First-principles data

formula, space group, case, theory, calculated bandgap [eV]
GaAlNAs(110) surface, Pmn21, 12.6 Å thin film, HSE06 hybrid DFT, 0.8